Computed values

PrRhSn (space group P-62m, No. 189) / r²SCAN+rVV10, from the Fermi surface / average Drude plasma frequency: 2.88 eV
Hg2TaS2 (space group R-3m, No. 166) / r²SCAN, from the Fermi surface / average Drude plasma frequency: 2.92 eV
LuRuIr2B4 (space group P21/m) / PBEsol, from the Fermi surface / average Drude plasma frequency: 2.04 eV
Pt5InSi (space group P4/mmm, No. 123) / r²SCAN, from the Fermi surface / average Drude plasma frequency: 4.61 eV
LuNiIrB (space group P3212, No. 153) / r²SCAN, from the Fermi surface / average Drude plasma frequency: 2.01 eV
BaPaP2 (space group R-3m, No. 166) / r²SCAN, from the Fermi surface / average Drude plasma frequency: 1.69 eV
ScIrAs (space group Pnma) / r²SCAN, from the Fermi surface / average Drude plasma frequency: 2.74 eV
NaZrS2 (space group P63/mmc, No. 194) / PBE, from the Fermi surface / average Drude plasma frequency: 3.80 eV
LaIr2Ge2 (space group I4/mmm, No. 139) / r²SCAN, from the Fermi surface / average Drude plasma frequency: 4.11 eV
Y2Al (space group Pnma) / r²SCAN, from the Fermi surface / average Drude plasma frequency: 2.34 eV
Ti2TcH2 (space group I4/mmm, No. 139) / r²SCAN, from the Fermi surface / average Drude plasma frequency: 4.37 eV
Y2Tl3O2 (space group I4/mmm, No. 139) / r²SCAN+rVV10, from the Fermi surface / average Drude plasma frequency: 5.36 eV
LuScSb (space group P4/nmm, No. 129) / r²SCAN+rVV10, from the Fermi surface / average Drude plasma frequency: 3.14 eV
KNa2NiSn3 (space group Cmcm, No. 63) / r²SCAN+rVV10, from the Fermi surface / average Drude plasma frequency: 2.33 eV
Nb4Pd (space group Fmmm, No. 69) / r²SCAN+rVV10, from the Fermi surface / average Drude plasma frequency: 6.13 eV
Cs6InPb8 (space group R-3) / r²SCAN+rVV10, from the Fermi surface / average Drude plasma frequency: 2.24 eV